Calculated properties

Task: estimate the r2SCAN meta-GGA result for Nb6MoRu intermetallic (I4/mmm, no. 139) (applied [110]–[001] shear of +1.2%).
Answer: average nearest-neighbour interatomic distance 2.779 Å, minimum first-shell coordination distance d_min of Mo 2.768 Å and d_max from Mo to its first coordination shell 2.791 Å

Task: estimate the HSE06 hybrid DFT result for the (11-20) surface of potassium iridium fluoride KIrF6 (R-3m, no. 166) (7.6 Å thick film).
Answer: average nearest-neighbour interatomic distance 1.997 Å, film thickness (nucleus to nucleus) 6.720 Å and min. internuclear distance 1.854 Å

Q: What does r2SCAN meta-GGA give for Ni4SnSb (P4mm) (+1.5% shear strain between [001] and [110])?
A: The average nearest-neighbour interatomic distance is 2.518 Å, the minimum first-shell coordination distance d_min of Ni is 2.493 Å and the d_max from Ni to its first coordination shell is 2.658 Å.

Q: What does r2SCAN meta-GGA give for the (001) surface of AgS2 (Pa-3) (9.2 Å film)?
A: The average nearest-neighbour interatomic distance is 2.210 Å, the film thickness (nucleus to nucleus) is 7.381 Å and the min. internuclear distance is 2.004 Å.

Task: estimate the GGA-PBEsol result for a thin (10-10)-oriented layer of Na3Sr3Sb2Bi (thickness: approx. 14 Å, indexing: ordered cell, substitution: Eu for outermost Sr).
Answer: average nearest-neighbour interatomic distance 3.175 Å, vertical height h between the lowest and highest atoms 12.59 Å and first-neighbor distance from a substitutional site to the film's host atoms 3.092 Å

Task: estimate the HSE06 hybrid DFT result for the (100) surface of ordered In0.5Ga0.25Al0.25Te (I-42m, no. 121) (12.4 Å thick film).
Answer: average nearest-neighbour interatomic distance 2.823 Å, film thickness (nucleus to nucleus) 11.32 Å and min. internuclear distance 2.612 Å

Task: estimate the r2SCAN meta-GGA result for ordered In0.8Al0.2P0.8Sb0.2 (Imm2, no. 44) ((001) in-plane biaxial strain of +3%, no out-of-plane cell relaxation).
Answer: average nearest-neighbour interatomic distance 2.595 Å, minimum first-shell coordination distance d_min of Al 2.482 Å and d_max from Al to its first coordination shell 2.483 Å

Task: estimate the r2SCAN meta-GGA result for the (001) surface of tantalum vanadium boride TaVB3 (Cmcm, no. 63) (6.1 Å thick film).
Answer: average nearest-neighbour interatomic distance 1.983 Å, film thickness (nucleus to nucleus) 4.683 Å and min. internuclear distance 1.740 Å

Q: What does r2SCAN meta-GGA give for CsBa2TaO5 (Immm) (on the lattice of RbBa2TaO5)?
A: The average nearest-neighbour interatomic distance is 2.276 Å and the average distance from the Cs site to its 10 nearest neighbors is 3.179 Å.

Q: What does HSE06 hybrid DFT give for the (010) surface of SrCa2Te3 (Immm) (16.1 Å film)?
A: The average nearest-neighbour interatomic distance is 3.190 Å, the film thickness (nucleus to nucleus) is 13.21 Å and the min. internuclear distance is 3.124 Å.

Q: What does r2SCAN meta-GGA give for the (10-10) surface of MgAg3Zn3 (P63/m) (13.0 Å film)?
A: The average nearest-neighbour interatomic distance is 2.674 Å, the film thickness (nucleus to nucleus) is 12.28 Å and the min. internuclear distance is 2.594 Å.

Task: estimate the r2SCAN meta-GGA result for ordered In0.5Ga0.5BAs2 (P1, no. 1) ((001) in-plane biaxial strain of +1.5%, no out-of-plane cell relaxation).
Answer: average nearest-neighbour interatomic distance 2.266 Å, minimum first-shell coordination distance d_min of In 2.549 Å and d_max from In to its first coordination shell 2.571 Å

Task: estimate the GGA-PBEsol result for the rubidium strontium zinc sulfide Rb2SrZn2S4 (C2/m, no. 12) (with the lattice vectors of Rb2CaZn2S4).
Answer: average nearest-neighbour interatomic distance 2.575 Å and average distance from the Sr site to its 10 nearest neighbors 3.081 Å

Q: What does r2SCAN meta-GGA give for Ta7Cr intermetallic (I4/mmm, no. 139) (with the lattice vectors of V7Cr)?
A: The average nearest-neighbour interatomic distance is 2.545 Å and the average Ta-site bond length (first coordination sphere) is 2.686 Å.

Task: estimate the GGA-PBEsol result for the (11-20) surface of FeCo3 intermetallic (R-3m, no. 166) (3.7 Å thick film).
Answer: average nearest-neighbour interatomic distance 2.315 Å, film thickness (nucleus to nucleus) 2.400 Å and min. internuclear distance 2.223 Å

Task: estimate the GGA-PBEsol result for a thin (010)-oriented layer of iron carbide Fe2C (around 10 angstroms thick, outermost iron swapped out for chromium).
Answer: average nearest-neighbour interatomic distance 1.892 Å, vertical height h between the lowest and highest atoms 9.037 Å and first-neighbor distance from a substitutional site to the film's host atoms 1.986 Å

Task: estimate the GGA-PBEsol result for NaInMoF6 (P312) (on the lattice of NaInTiF6).
Answer: average nearest-neighbour interatomic distance 2.072 Å and average distance from the Mo site to its 6 nearest neighbors 1.960 Å

Task: estimate the r2SCAN meta-GGA result for a sheet of ZrSe3 (+4.8% biaxial strain in its plane).
Answer: average nearest-neighbour interatomic distance 2.552 Å, vertical height h between the lowest and highest atoms 6.010 Å, minimum first-shell coordination distance d_min of Zr 2.762 Å and d_max from Zr to its first coordination shell 3.016 Å

Task: estimate the GGA-PBEsol result for TiIr2Al intermetallic (Fm-3m, no. 225) (with the lattice vectors of TiCo2Al).
Answer: average nearest-neighbour interatomic distance 2.493 Å and average distance from the Ir site to its 8 nearest neighbors 2.493 Å

Task: estimate the r2SCAN meta-GGA result for the titanium hafnium niobium oxide TiHf2NbO8 (Cm, no. 8) (+2.4% axial strain along [001] at fixed cross-section).
Answer: average nearest-neighbour interatomic distance 2.021 Å, minimum first-shell coordination distance d_min of Nb 2.005 Å and d_max from Nb to its first coordination shell 2.087 Å

Task: estimate the r2SCAN meta-GGA result for TiMo4In intermetallic (F-43m, no. 216) (with the lattice vectors of TiFe4In).
Answer: average nearest-neighbour interatomic distance 2.585 Å and average distance from the Mo site to its 6 nearest neighbors 2.445 Å

Q: What does GGA-PBEsol give for TbOF (Cmme, no. 67) (with the lattice vectors of ErOF)?
A: The average nearest-neighbour interatomic distance is 2.266 Å and the average distance from the Tb site to its 9 nearest neighbors is 2.365 Å.

Q: What does r2SCAN meta-GGA give for Zr3Co intermetallic (Cmcm, no. 63) (applied [010]–[001] shear of +1.5%)?
A: The average nearest-neighbour interatomic distance is 2.578 Å, the minimum first-shell coordination distance d_min of Co is 2.563 Å and the d_max from Co to its first coordination shell is 2.616 Å.

Task: estimate the r2SCAN meta-GGA result for the (100) surface of ytterbium nickel phosphide YbNi2P2 (I4/mmm, no. 139) (5.8 Å thick film).
Answer: average nearest-neighbour interatomic distance 2.337 Å, film thickness (nucleus to nucleus) 4.047 Å and min. internuclear distance 2.179 Å

Q: What does GGA-PBEsol give for the (001) surface of sodium praseodymium oxide NaPrO2 (I4_1/amd, no. 141) (5.4 Å thick film)?
A: The average nearest-neighbour interatomic distance is 2.298 Å, the film thickness (nucleus to nucleus) is 2.851 Å and the min. internuclear distance is 2.239 Å.

Task: estimate the r2SCAN meta-GGA result for HgSnBi2 intermetallic (P4/mmm, no. 123) (remark: doubtful).
Answer: average nearest-neighbour interatomic distance 3.308 Å

Q: What does r2SCAN meta-GGA give for the platinum indium antimonide Pt3InSb (P-6m2, no. 187) (with the lattice vectors of Ni3InSb)?
A: The average nearest-neighbour interatomic distance is 2.477 Å and the average distance from the Pt site to its 11 nearest neighbors is 2.671 Å.

Task: estimate the r2SCAN meta-GGA result for the (010) surface of scandium tantalum niobium carbide Sc3Ta2NbC6 (C2/m, no. 12) (4.8 Å thick film).
Answer: average nearest-neighbour interatomic distance 2.164 Å, film thickness (nucleus to nucleus) 3.180 Å and min. internuclear distance 2.110 Å

Q: What does r2SCAN meta-GGA give for the (11-20) surface of scandium nitride Sc2N (R-3m, no. 166) (8.0 Å thick film)?
A: The average nearest-neighbour interatomic distance is 2.113 Å, the film thickness (nucleus to nucleus) is 6.530 Å and the min. internuclear distance is 2.004 Å.

Task: estimate the r2SCAN meta-GGA result for Ru3Pt intermetallic (Imm2, no. 44) (applied [100]–[010] shear of +1.5%).
Answer: average nearest-neighbour interatomic distance 2.640 Å, minimum first-shell coordination distance d_min of Ru 2.633 Å and d_max from Ru to its first coordination shell 2.735 Å

Q: What does r2SCAN meta-GGA give for the (110) surface of ordered Rb0.5K0.5Br0.5I0.5 (P4/mmm, no. 123) (3.5 Å thick film)?
A: The average nearest-neighbour interatomic distance is 3.499 Å, the film thickness (nucleus to nucleus) is 0.000 Å and the min. internuclear distance is 3.499 Å.

Q: What does HSE06+D3 give for CH6BF4N3 (R3m, no. 160)?
A: The average nearest-neighbour interatomic distance is 1.160 Å, the minimum first-shell coordination distance d_min of B is 1.384 Å and the d_max from B to its first coordination shell is 1.409 Å.